compound; space group; case; functional; remark; result
amorphous Si2N2O; -; Ti on Si's site, mean over sites; DFT (r2SCAN); "the same calculation in HSE06 failed its lab check in oxides; a learned potential made the glass"; "trap level Et − Ev (0/+) -0.10 eV; trap level Et − Ev (-/0) 2.49 eV; trap level Et − Ev (2-/-) 3.37 eV"
Sn2As3O10; Cm; -; DFT (PBEsol); -; atomic volume 13.8 Å³ per atom
Ag3BiSe4; Pmn2_1; -; PET-OMat-S (machine-learned potential); -; compression modulus 43 GPa
ordered Ga0.75Al0.25P0.5As0.5; Cm; -; hybrid DFT (HSE06); -; computed band-gap energy 2.06 eV